[PET-OMat-S (machine-learned potential)] GeSi2N4 (Cc): cell volume (Z = 4) = 290.2 Å³